Computed values

Compound; Symmetry; Theory; Result
In3GaBAs5; Cm; HSE06; conventional cell volume (20 atoms) 476.4 Å³
BeF2; I4/mcm; HSE06; "conventional cell volume 163.0 Å³; number of formula units Z 4"
LaBC; I4mm; optB88-vdW; conventional cell volume (Z = 2) 113.2 Å³
C4H9PO4S; Pc; r2SCAN+D3(BJ); "conventional cell volume 403.7 Å³; number of atoms in the cell 38"
ε-HFeO2; Pmn21; r2SCAN; "conventional cell volume 67.42 Å³; number of formula units Z 2"
YFBr2; Immm; HSE06+D3; "conventional cell volume 236.8 Å³; number of formula units Z 2; volume per atom 29.60 Å³"
InSc2Lu2N5; R3m; PBEsol; "conventional cell volume (hexagonal axes, Z = 3) 365.5 Å³; volume per atom 12.18 Å³"
tetragonal PbTiO3; P4mm; r2SCAN+rVV10; "conventional cell volume 62.68 Å³; number of formula units Z 1; volume per atom 12.54 Å³"
Sn4Ag3Se8; C2/m; r2SCAN; conventional cell volume (30 atoms) 734.1 Å³
Hf5C2N3; R-3m; SCAN; "conventional cell volume (hexagonal axes) 352.1 Å³; number of formula units Z 3"
N-Nb2O5; C2/m; r2SCAN+rVV10; "conventional cell volume 1573 Å³; number of atoms in the cell 112"
ZnCd3Se4; P-43m; PBEsol; "conventional cell volume 213.3 Å³; number of atoms in the cell 8; volume per atom 26.66 Å³"
CdMg5O6; C2/m; r2SCAN; conventional cell volume (Z = 2) 240.0 Å³
In4SeS; C2/m; r2SCAN; "conventional cell volume 621.3 Å³; number of formula units Z 4"
NbTa2ZrHfC5; Imm2; PBEsol; conventional cell volume (Z = 2) 230.3 Å³
CaCd2Sb2; P-3m1; r2SCAN+rVV10; "conventional cell volume 142.1 Å³; number of atoms in the cell 5"
Al2Fe21B6; Fm-3m; revTPSS; "conventional cell volume 1155 Å³; number of formula units Z 4"
MgPb2S2Se; I4mm; vdW-DF3-opt2; conventional cell volume (Z = 2) 301.2 Å³
Fe2Ge2Se7; C2; r2SCAN; "conventional cell volume (Z = 2) 577.7 Å³; volume per atom 26.26 Å³"
inverse perovskite Sr3NSb; -; PET-OMAD-S (machine-learned potential); "conventional cell volume 135.1 Å³; number of atoms in the cell 5"
InAl3N2As2; Cm; PBEsol; "conventional cell volume (16 atoms) 275.5 Å³; volume per atom 17.22 Å³"
ZrThO4; P2/c; HSEsol; "conventional cell volume 158.4 Å³; number of formula units Z 2; volume per atom 13.20 Å³"
GeNiSi; F-43m; PET-OMat-S (machine-learned potential); conventional cell volume (12 atoms) 174.1 Å³
Ga3AuSc4; P4/mmm; PBEsol; "conventional cell volume 147.0 Å³; number of formula units Z 1"